Calculated properties

VHg [P21/m, monoclinic] by PBEsol => shortest distance from Hg to another atom 2.854 Å